First-principles data

film of cubic C(110) on cubic Bi12GeO20(110) by r²SCAN+rVV10 -> minimum interfacial distance 1.36 angstrom
film of tetragonal Sr4P2O(001) on SiO2(001) [P41212] by r²SCAN+rVV10 -> minimum interfacial distance 2.17 angstrom
film of tetragonal TiAl(110) on hexagonal BaAgP(10-10) by r²SCAN+rVV10 -> minimum interfacial distance 2.37 angstrom, interfacial dipole shift 0.610 eV
film of hexagonal BaAg5(11-21) on orthorhombic FeP2(010) by r²SCAN+rVV10 -> minimum interfacial distance 2.53 angstrom, interfacial dipole shift -1.94 eV